Calculated properties

lanthanum rhodium selenide (La3RhSe2) [I4/mmm, tetragonal]
functional: r2SCAN+rVV10
λ at the reflectance dip: 570 nm
R_min at the reflectivity dip: 24 %